DFT results

With r²SCAN+rVV10 with HSE06 band edges, we obtain for BaTiF₆(112̄0) on top of SrIn₂P₂(0001) a VBO (film relative to the substrate) of -5.63 eV and a CBO (film relative to the substrate) of 0.00813 eV.
Calculations on Be2TeS [I-42d] with a model fitted to full electron-phonon transport (PBEsol, on bands fitted to HSE06's, with spin-orbit coupling) yield a p-type PF_max (averaged over directions, model fitted to full electron-phonon matrix elements) of 14 μW/(cm K²).
With WC, we obtain for Al1 Hf2 O1 [P6₃/mmc] (remark: without LO-TO splitting) a highest phonon wavenumber at q = 0 (without LO–TO splitting) of 475 cm-1.
With r2SCAN, we obtain for Cd1 F6 K1 Rh1 [Imma] a convex hull distance ΔE_hull of 60 meV/atom, a cohesive energy of the solid of 3.69 eV per atom and a density ρ of 4.02 g/cc.
With r²SCAN+rVV10, we obtain for F2 Ni1 O2 [P1̄] (+1.2% strain applied along the [010] axis) a minimum optical phonon frequency ω_min at the Γ point (imaginary modes negative) of 161.5 cm-1.
Calculations on Ce2 K3 Pa1 S6 [C2/m] with HSE06 yield a theoretical bandgap energy of 0.00 eV.
With r2SCAN, we obtain for Li1 Pa5 S8 [C2] a principal component of the electric field gradient at the lithium site of 0.10 ×10²¹ V/m², a η of the EFG at Li of 0.01, a magnitude of e²qQ/h at the Li site of 0.100 MHz and a highest pure quadrupole resonance frequency of lithium of 0.050 MHz.
With r2SCAN, we obtain for Cr1 Mo2 Ta1 [F4̄3m] a spontaneous magnetization of 0.038 T and a Fermi-level spin polarization of 5 %.